{"compound": "Co28Fe58Zr14 glass", "method": "r²SCAN", "remark": "a learned potential made the glass; some cells are partly ordered", "specific heat capacity in the harmonic approximation at 500 K [kJ/(kg K)]": 0.394, "specific heat capacity in the harmonic approximation at 600 K [kJ/(kg K)]": 0.397}
{"compound": "amorphous Ga71Mg29 oxide", "method": "r2SCAN+rVV10", "remark": "a learned potential made the glass", "specific heat capacity in the harmonic approximation at 100 K [kJ/(kg K)]": 0.217, "specific heat capacity in the harmonic approximation at 150 K [kJ/(kg K)]": 0.336, "specific heat capacity in the harmonic approximation at 200 K [kJ/(kg K)]": 0.430, "specific heat capacity in the harmonic approximation at 250 K [kJ/(kg K)]": 0.501, "specific heat capacity in the harmonic approximation at 300 K [kJ/(kg K)]": 0.554, "specific heat capacity in the harmonic approximation at 400 K [kJ/(kg K)]": 0.623}
{"compound": "amorphous Fe82B14Si4", "method": "r²SCAN", "remark": "a learned potential made the glass", "specific heat capacity in the harmonic approximation at 500 K [kJ/(kg K)]": 0.489, "specific heat capacity in the harmonic approximation at 600 K [kJ/(kg K)]": 0.496}
{"compound": "melt-quenched amorphous Se0.55Te0.22In0.16As0.07", "method": "r2SCAN+rVV10", "remark": "a learned potential made the glass", "specific heat capacity in the harmonic approximation at 500 K [kJ/(kg K)]": 0.259, "specific heat capacity in the harmonic approximation at 600 K [kJ/(kg K)]": 0.260}
{"compound": "melt-quenched amorphous Se0.47As0.23Ag0.21Ge0.09", "method": "r2SCAN+rVV10", "remark": "a learned potential made the glass", "specific heat capacity in the harmonic approximation at 500 K [kJ/(kg K)]": 0.294, "specific heat capacity in the harmonic approximation at 600 K [kJ/(kg K)]": 0.295}
{"compound": "melt-quenched amorphous silicon-nitrogen-hydrogen (55 at.% Si, 8 at.% N and 37 at.% H, density 1.890 g/cm³)", "method": "r2SCAN+rVV10", "remark": "a learned potential made the glass", "specific heat capacity in the harmonic approximation at 100 K [kJ/(kg K)]": 0.335, "specific heat capacity in the harmonic approximation at 150 K [kJ/(kg K)]": 0.518, "specific heat capacity in the harmonic approximation at 200 K [kJ/(kg K)]": 0.672, "specific heat capacity in the harmonic approximation at 250 K [kJ/(kg K)]": 0.795, "specific heat capacity in the harmonic approximation at 300 K [kJ/(kg K)]": 0.891, "specific heat capacity in the harmonic approximation at 400 K [kJ/(kg K)]": 1.03}
{"compound": "a-Co0.55B0.23Cr0.22", "method": "r²SCAN", "remark": "a learned potential made the glass", "specific heat capacity in the harmonic approximation at 500 K [kJ/(kg K)]": 0.505, "specific heat capacity in the harmonic approximation at 600 K [kJ/(kg K)]": 0.514}
{"compound": "melt-quenched amorphous Te0.63S0.23As0.07Ge0.07", "method": "r2SCAN+rVV10", "remark": "a learned potential made the glass; the alloy has partly unmixed", "specific heat capacity in the harmonic approximation at 100 K [kJ/(kg K)]": 0.188, "specific heat capacity in the harmonic approximation at 150 K [kJ/(kg K)]": 0.215, "specific heat capacity in the harmonic approximation at 200 K [kJ/(kg K)]": 0.229, "specific heat capacity in the harmonic approximation at 250 K [kJ/(kg K)]": 0.237, "specific heat capacity in the harmonic approximation at 300 K [kJ/(kg K)]": 0.242, "specific heat capacity in the harmonic approximation at 400 K [kJ/(kg K)]": 0.247}
{"compound": "melt-quenched amorphous Hf0.57W0.38La0.05O2.35", "method": "r2SCAN+rVV10", "remark": "a learned potential made the glass", "specific heat capacity in the harmonic approximation at 100 K [kJ/(kg K)]": 0.131, "specific heat capacity in the harmonic approximation at 150 K [kJ/(kg K)]": 0.187, "specific heat capacity in the harmonic approximation at 200 K [kJ/(kg K)]": 0.230, "specific heat capacity in the harmonic approximation at 250 K [kJ/(kg K)]": 0.263, "specific heat capacity in the harmonic approximation at 300 K [kJ/(kg K)]": 0.287, "specific heat capacity in the harmonic approximation at 400 K [kJ/(kg K)]": 0.320}
{"compound": "melt-quenched amorphous Pb0.5Zr0.5O1.5", "method": "r2SCAN+rVV10", "remark": "a learned potential made the glass", "specific heat capacity in the harmonic approximation at 100 K [kJ/(kg K)]": 0.148, "specific heat capacity in the harmonic approximation at 150 K [kJ/(kg K)]": 0.204, "specific heat capacity in the harmonic approximation at 200 K [kJ/(kg K)]": 0.245, "specific heat capacity in the harmonic approximation at 250 K [kJ/(kg K)]": 0.274, "specific heat capacity in the harmonic approximation at 300 K [kJ/(kg K)]": 0.294, "specific heat capacity in the harmonic approximation at 400 K [kJ/(kg K)]": 0.319}
{"compound": "melt-quenched amorphous Te0.42Se0.29Ge0.16Ag0.13", "method": "r2SCAN+rVV10", "remark": "a learned potential made the glass", "specific heat capacity in the harmonic approximation at 100 K [kJ/(kg K)]": 0.191, "specific heat capacity in the harmonic approximation at 150 K [kJ/(kg K)]": 0.216, "specific heat capacity in the harmonic approximation at 200 K [kJ/(kg K)]": 0.227, "specific heat capacity in the harmonic approximation at 250 K [kJ/(kg K)]": 0.233, "specific heat capacity in the harmonic approximation at 300 K [kJ/(kg K)]": 0.236, "specific heat capacity in the harmonic approximation at 400 K [kJ/(kg K)]": 0.240}
{"compound": "melt-quenched amorphous Hf0.47Si0.31Zr0.13Mg0.09O1.91", "method": "r2SCAN+rVV10", "remark": "a learned potential made the glass", "specific heat capacity in the harmonic approximation at 500 K [kJ/(kg K)]": 0.453, "specific heat capacity in the harmonic approximation at 600 K [kJ/(kg K)]": 0.473}
{"compound": "melt-quenched amorphous ZnInGaOx (Zn:In:Ga = 62:24:14)", "method": "r2SCAN+rVV10", "remark": "a learned potential made the glass", "specific heat capacity in the harmonic approximation at 100 K [kJ/(kg K)]": 0.211, "specific heat capacity in the harmonic approximation at 150 K [kJ/(kg K)]": 0.300, "specific heat capacity in the harmonic approximation at 200 K [kJ/(kg K)]": 0.367, "specific heat capacity in the harmonic approximation at 250 K [kJ/(kg K)]": 0.415, "specific heat capacity in the harmonic approximation at 300 K [kJ/(kg K)]": 0.449, "specific heat capacity in the harmonic approximation at 400 K [kJ/(kg K)]": 0.491}
{"compound": "melt-quenched amorphous Sn0.68Zn0.14Hf0.12Ge0.06O1.86", "method": "r2SCAN+rVV10", "remark": "a learned potential made the glass", "specific heat capacity in the harmonic approximation at 100 K [kJ/(kg K)]": 0.155, "specific heat capacity in the harmonic approximation at 150 K [kJ/(kg K)]": 0.231, "specific heat capacity in the harmonic approximation at 200 K [kJ/(kg K)]": 0.291, "specific heat capacity in the harmonic approximation at 250 K [kJ/(kg K)]": 0.337, "specific heat capacity in the harmonic approximation at 300 K [kJ/(kg K)]": 0.370, "specific heat capacity in the harmonic approximation at 400 K [kJ/(kg K)]": 0.413}
{"compound": "melt-quenched amorphous Hf0.59Al0.29Zr0.12O1.86", "method": "r2SCAN+rVV10", "remark": "a learned potential made the glass", "specific heat capacity in the harmonic approximation at 500 K [kJ/(kg K)]": 0.406, "specific heat capacity in the harmonic approximation at 600 K [kJ/(kg K)]": 0.422}
{"compound": "an amorphous solid of 50.0% C, 50.0% Si by atoms, at 2.86 g/cm³", "method": "r2SCAN+rVV10", "remark": "a learned potential made the glass", "specific heat capacity in the harmonic approximation at 100 K [kJ/(kg K)]": 0.155, "specific heat capacity in the harmonic approximation at 150 K [kJ/(kg K)]": 0.325, "specific heat capacity in the harmonic approximation at 200 K [kJ/(kg K)]": 0.489, "specific heat capacity in the harmonic approximation at 250 K [kJ/(kg K)]": 0.629, "specific heat capacity in the harmonic approximation at 300 K [kJ/(kg K)]": 0.743, "specific heat capacity in the harmonic approximation at 400 K [kJ/(kg K)]": 0.904}
{"compound": "melt-quenched amorphous Si-C-N (13 at.% C and 13 at.% N, balance Si, density 2.398 g/cm³)", "method": "r2SCAN+rVV10", "remark": "a learned potential made the glass", "specific heat capacity in the harmonic approximation at 500 K [kJ/(kg K)]": 0.899, "specific heat capacity in the harmonic approximation at 600 K [kJ/(kg K)]": 0.935}
{"compound": "melt-quenched amorphous Si0.64Mg0.29Al0.07O1.68", "method": "r2SCAN+rVV10", "remark": "a learned potential made the glass", "specific heat capacity in the harmonic approximation at 500 K [kJ/(kg K)]": 1.00, "specific heat capacity in the harmonic approximation at 600 K [kJ/(kg K)]": 1.06}
{"compound": "a-Ni0.82P0.11Zr0.07", "method": "r²SCAN", "remark": "a learned potential made the glass", "specific heat capacity in the harmonic approximation at 500 K [kJ/(kg K)]": 0.418, "specific heat capacity in the harmonic approximation at 600 K [kJ/(kg K)]": 0.422}
{"compound": "amorphous W62Ta27Ni11", "method": "r²SCAN", "remark": "a learned potential made the glass; some cells are partly ordered", "specific heat capacity in the harmonic approximation at 500 K [kJ/(kg K)]": 0.145, "specific heat capacity in the harmonic approximation at 600 K [kJ/(kg K)]": 0.146}
{"compound": "melt-quenched amorphous silicon aluminum oxynitride (Al/(Si+Al) = 0.47, N/(N+O) = 0.07)", "method": "r2SCAN+rVV10", "remark": "a learned potential made the glass", "specific heat capacity in the harmonic approximation at 100 K [kJ/(kg K)]": 0.244, "specific heat capacity in the harmonic approximation at 150 K [kJ/(kg K)]": 0.405, "specific heat capacity in the harmonic approximation at 200 K [kJ/(kg K)]": 0.544, "specific heat capacity in the harmonic approximation at 250 K [kJ/(kg K)]": 0.660, "specific heat capacity in the harmonic approximation at 300 K [kJ/(kg K)]": 0.756, "specific heat capacity in the harmonic approximation at 400 K [kJ/(kg K)]": 0.897}
{"compound": "a-Co0.55Fe0.31B0.14", "method": "r²SCAN", "remark": "a learned potential made the glass", "specific heat capacity in the harmonic approximation at 500 K [kJ/(kg K)]": 0.464, "specific heat capacity in the harmonic approximation at 600 K [kJ/(kg K)]": 0.471}
{"compound": "melt-quenched amorphous silicon aluminum oxynitride (Al/(Si+Al) = 0.21, N/(N+O) = 0.32)", "method": "r2SCAN+rVV10", "remark": "a learned potential made the glass", "specific heat capacity in the harmonic approximation at 100 K [kJ/(kg K)]": 0.219, "specific heat capacity in the harmonic approximation at 150 K [kJ/(kg K)]": 0.376, "specific heat capacity in the harmonic approximation at 200 K [kJ/(kg K)]": 0.513, "specific heat capacity in the harmonic approximation at 250 K [kJ/(kg K)]": 0.630, "specific heat capacity in the harmonic approximation at 300 K [kJ/(kg K)]": 0.728, "specific heat capacity in the harmonic approximation at 400 K [kJ/(kg K)]": 0.876}
{"compound": "melt-quenched amorphous Si0.56Ge0.24Mg0.2O1.8", "method": "r2SCAN+rVV10", "remark": "a learned potential made the glass", "specific heat capacity in the harmonic approximation at 500 K [kJ/(kg K)]": 0.852, "specific heat capacity in the harmonic approximation at 600 K [kJ/(kg K)]": 0.900}